DFT results

| Compound | Symmetry | Case | Functional | Remark | Result |
|---|---|---|---|---|---|
| LiNbO3-type zinc metatitanate | - | point defect O_i | HSE06 | - | transition level above valence band (+1/0) 1.00 eV; transition level below conduction band (+1/0) 3.56 eV; transition level above valence band (0/-2) 2.51 eV; transition level below conduction band (0/-2) 2.06 eV |
| zinc-blende GaAs | F-43m | Ga on As's site next to N on As's site | HSE06 | at or just beyond a band edge in HSE06 | transition level above valence band (+2/+1) -0.07 eV; transition level below conduction band (+2/+1) 1.42 eV |
| cubic Au3 Bi4 La3 | No. 220 | point defect H_i | DD-RSH-CAM | - | transition level above valence band (+1/0) 0.57 eV; transition level below conduction band (+1/0) 0.00 eV |
| AgZnGaTe3 | Cm | Ag vacancy | HSE06 | - | transition level above valence band (0/-1) 0.03 eV; transition level below conduction band (0/-1) 0.94 eV |